Simulation summary

* copper technetium oxide (CuTcO4) [#12]: r²SCAN unit cell volume (48 atoms) 640.8 Å³